Calculated properties

Crystal & Symmetry & Theory & Result \\
\hline
HfFeCo2 & R-3m, No. 166 & r2SCAN meta-GGA & ΔE_hull 96 meV atom⁻¹; energy of cohesion 5.34 eV atom⁻¹; density of states at the Fermi level 0.84 per eV per atom; bare electronic specific heat coefficient γ 7.92 mJ/(mol K²); ρ 10.92 g cm⁻³; formation energy E_f calculated with spin–orbit coupling (SOC) -0.222 eV atom⁻¹ \\
ScMn2Co9 & R-3m, No. 166 & r2SCAN meta-GGA & ΔE_hull 57 meV atom⁻¹; energy of cohesion 4.52 eV atom⁻¹; density of states at the Fermi level 0.84 per eV per atom; bare electronic specific heat coefficient γ 23.8 mJ/(mol K²); ρ 7.55 g cm⁻³ \\
Sc2Cu6Al5 & Pm-3, No. 200 & r2SCAN meta-GGA & ΔE_hull 0.0 meV atom⁻¹; energy of cohesion 4.21 eV atom⁻¹; density of states at the Fermi level 0.34 per eV per atom; bare electronic specific heat coefficient γ 10.3 mJ/(mol K²); ρ 5.42 g cm⁻³ \\
NiGaS2 & P-4m2 & r2SCAN meta-GGA & ΔE_hull 47 meV atom⁻¹; energy of cohesion 3.97 eV atom⁻¹; density of states at the Fermi level 0.23 per eV per atom; bare electronic specific heat coefficient γ 2.16 mJ/(mol K²); ρ 4.46 g cm⁻³ \\
BaAg2MnS4 & I222, No. 23 & r2SCAN meta-GGA & ΔE_hull 70 meV atom⁻¹; energy of cohesion 3.76 eV atom⁻¹; density of states at the Fermi level 0.39 per eV per atom; bare electronic specific heat coefficient γ 7.28 mJ/(mol K²); ρ 4.86 g cm⁻³ \\
La3Ga4Al2 & C2/m & r2SCAN meta-GGA & ΔE_hull 2 meV atom⁻¹; energy of cohesion 4.10 eV atom⁻¹; density of states at the Fermi level 0.47 per eV per atom; bare electronic specific heat coefficient γ 10.08 mJ/(mol K²); ρ 5.66 g cm⁻³ \\
BaY2Se3 & P-3m1, No. 164 & r²SCAN+rVV10 & ΔE_hull 10 meV atom⁻¹; energy of cohesion 5.32 eV atom⁻¹; density of states at the Fermi level 0.39 per eV per atom; bare electronic specific heat coefficient γ 5.52 mJ/(mol K²); ρ 5.69 g cm⁻³ \\
La2Pt6Si & P-3m1, No. 164 & r2SCAN meta-GGA & ΔE_hull 42 meV atom⁻¹; energy of cohesion 6.26 eV atom⁻¹; density of states at the Fermi level 0.36 per eV per atom; bare electronic specific heat coefficient γ 7.65 mJ/(mol K²); ρ 14.53 g cm⁻³; formation energy E_f calculated with spin–orbit coupling (SOC) -1.034 eV atom⁻¹ \\